{"compound": "monoclinic RbCaPS4", "space_group": "P2_1/m", "method": "HSE", "calculated direct gap E_g^dir [eV]": 3.85, "bandgap calculated with spin–orbit coupling (SOC) [eV]": 3.77}